Calculated properties

When amorphous Ge13P10S40Te37 is calculated with r²SCAN+rVV10 (remark: a learned potential made the glass; the alloy has partly unmixed), the density d is 3.95 g/cc.

When the (100) surface of Rb2PdH4 (P42/mnm) (ending in H over Rb2PdH2) is calculated with DFT-r2SCAN, the position of filled surface states above the valence band edge is 0.32 eV and the half the trace of the surface stress tensor (tensile positive) is 0.1 N/m.

We ran r²SCAN+rVV10 on AuPoRb (P63/mmc) and found that its ΔEf is -0.60 eV/atom.

We ran DFT-r2SCAN on LaPd4CuIn2 (R-3m) and found that its ΔEf is -0.59 eV/atom.

When Nb_Zr in S3SnZr (Pnma) is calculated with r²SCAN+rVV10 with HSE06 band edges, the charge-state transition level (1+/0) referenced to the VBM is 0.89 eV, the charge-state transition level (1+/0) under the CBM is 0.64 eV, the charge-state transition level (0/1-) referenced to the VBM is 1.20 eV, the charge-state transition level (0/1-) under the CBM is 0.33 eV, the charge-state transition level (1-/2-) referenced to the VBM is 1.41 eV and the charge-state transition level (1-/2-) under the CBM is 0.12 eV.

We ran PBEsol+DMFT at 600 K with a fixed double counting on Mn4Ta3W (Im-3m) (double counting: fixed, bands: pbesol, kelvin: 600) and found that its percentage of magnetic-ion-derived states at the poorer edge of the DMFT gap Eg, reported as 0 if Eg is zero or set by a wide band is 0.00 %.

We ran DFT-r2SCAN on Ge6Hf2Ti (C222) and found that its atomic volume is 17.0 A^3/atom.

When GaPd (Pm-3m) is calculated with DFT-r2SCAN, the net magnetic moment μ is 0.00 μB per atom.

When Ca2LuP3Pd7 (I-4m2) is calculated with DFT-r2SCAN, the ΔEf is -1.00 eV/atom.

We ran PBEsol, with the gap widened to HSE06's on O2RbTl (R-3m) (carriers: electrons) and found that its electronic part of the relative permittivity after widening the bandgap to that of HSE06 is 4.5 and its ε_static (Eg widened to the HSE06 value) is 14.2.

We ran DFT-r2SCAN on the BiLu2Sc2SiTe2(01-15) surface (R-3m) and found that its surface energy σ is 0.76 J/m^2.

When the CdMgP4Si2(001) surface (I-4) (a half layer of P termination above MgSi, from the bulk band edges) is calculated with DFT-r2SCAN, the surface IP is 5.96 eV.

When GaAlSb2 (I-42d) is calculated with r²SCAN+rVV10, the energy above hull (E_hull) is 3 meV atom⁻¹, the cohesive energy (E_coh) is 3.31 eV/atom, the ρ_calc is 4.90 g/cc and the formation energy with SOC is -0.217 eV/atom.

We ran PBEsol+D3(BJ) on a two-dimensional structure of Al2GaTe3 (C2/m) (2L) and found that its cleavage energy Ecl is 0.50 J/m^2.

We ran DFT-r2SCAN on AgNbPd6 (P4/mmm) and found that its wavelength of the reflectance dip is 420 nm and its reflectance at the dip is 62 %.

We ran r²SCAN+rVV10 on the CrTi2(101) surface (I4/mmm) (t_film = 14.5 Å) and found that its E_vac − EF is 3.57 eV.